Computed values

ordered AuSe0.5S0.5 (space group Cm) / HSE06+SOC / intrinsic carrier concentration n_i at T = 300 K 3.6e+14 cm^-3 / intrinsic carrier concentration n_i at T = 600 K 2.4e+17 cm^-3 / intrinsic carrier concentration n_i at T = 900 K 2.9e+18 cm^-3
SnAg2Te2S (space group Cmc2_1) / HSE06+SOC / intrinsic carrier concentration n_i at T = 300 K 4.3e+14 cm^-3 / intrinsic carrier concentration n_i at T = 600 K 1.8e+17 cm^-3 / intrinsic carrier concentration n_i at T = 900 K 1.9e+18 cm^-3
InRh2Nb2Sb (space group I-42d) / r²SCAN+SOC (remark: The undoped crystal's own electrons and holes change the coefficient by 10 μV/K or more up to 10¹⁸ per cm³ at 600 K and up to 10¹⁹ at 900 K, and the second set's often at heavier doping and lower temperature too. Those values hang on the gap, and on giving electrons and holes the same relaxation time. HSE06 gives these bands a gap of 0.82 eV) / intrinsic carrier concentration n_i at T = 300 K 1.4e+15 cm^-3 / intrinsic carrier concentration n_i at T = 600 K 4.5e+17 cm^-3 / intrinsic carrier concentration n_i at T = 900 K 4.9e+18 cm^-3